Simulation summary

KBa₂BiO₅ (Immm, orthorhombic) by LAK => conventional cell volume (18 atoms) 348.3 Å³
BaPd₄Ge₄ (I422, tetragonal) by DFT (r2SCAN) => unit cell volume 360.7 Å³, number of formula units Z 2, volume per atom 20.04 Å³
Pd3PbSbS2 (R-3m) by DFT (r2SCAN) => unit-cell volume (hexagonal axes) 440.6 Å³, number of atoms in the cell 21
InGa₂Sb₃ (I4̄m2, tetragonal) by DFT (PBE) => cell volume 389.4 Å³, number of atoms in the cell 12, volume per atom 32.45 Å³
Mn₄Os (I4/m, tetragonal) by DFT (r2SCAN) => cell volume (Z = 2) 138.6 Å³
Ti2Si3C5 (I-4m2) by hybrid DFT (HSE06) => unit cell volume (20 atoms) 226.6 Å³
TaCo2Ni (P4/mmm) by DFT (PBEsol) => unit cell volume (Z = 1) 46.72 Å³, volume per atom 11.68 Å³
TaOCl2Br (C2/m) by rVV10 => unit-cell volume (20 atoms) 480.2 Å³
Pb₃BeN₂O (P4/mmm, tetragonal) by MACE-MPA-0 (machine-learned potential) => unit-cell volume 121.4 Å³, number of formula units Z 1
CsCl-type MgY by DFT (PBEsol) => cell volume 53.08 Å³, number of atoms in the cell 2
BaIr₂Ru (R3m, rhombohedral) by DFT (r2SCAN) => cell volume V (hexagonal axes) 289.0 Å³, number of formula units Z 3
AcRh (Pnma, orthorhombic) by DFT (r2SCAN) => cell volume (8 atoms) 207.9 Å³
Mg₂Ga₂Al₃ (C2/m, monoclinic) by PET-MAD-S 1.6 (machine-learned potential) => volume of the unit cell 255.9 Å³, number of atoms in the cell 14
CsLaMgI₆ (P312, trigonal) by r²SCAN+rVV10 => unit cell volume 444.2 Å³, number of atoms in the cell 9
ordered In₀.₅Ga₀.₅Sb (P3m1, trigonal) by MACE-MPA-0+D3(BJ) (machine-learned potential) => cell volume V 126.7 Å³, number of atoms in the cell 4
Ta₄PtB₄ (Pmmn, orthorhombic) by DFT (PBE) => unit cell volume (18 atoms) 213.1 Å³
Rb₂InAsTe (Pbcm, orthorhombic) by r²SCAN+rVV10 => unit cell volume 773.0 Å³, number of formula units Z 4
CsTl3I4 (Pm-3m) by r²SCAN+rVV10 => unit cell volume 365.8 Å³, number of atoms in the cell 8, volume per atom 45.73 Å³
TaCoSi₂ (Pmmm, orthorhombic) by DFT (PBEsol) => unit cell volume 51.77 Å³, number of atoms in the cell 4
C₆N₆O₃ (P2₁, monoclinic) by r²SCAN+D3(BJ) => unit-cell volume (Z = 2) 386.5 Å³
alpha-SnS (Pnma, orthorhombic) by rev-vdW-DF2 => volume of the unit cell 197.0 Å³, number of atoms in the cell 8
Li₂RuO₃ (C2/m, monoclinic) by hybrid DFT (HSE06) => volume of the unit cell 215.0 Å³, number of atoms in the cell 24
Tl₃YbSe₃ (P2₁/m, monoclinic) by r²SCAN+rVV10 => unit cell volume 429.8 Å³, number of atoms in the cell 14
TlCu₄S₃ (P4/mmm, tetragonal) by DFT (PBE) => volume of the conventional unit cell 143.5 Å³, number of formula units Z 1, volume per atom 17.94 Å³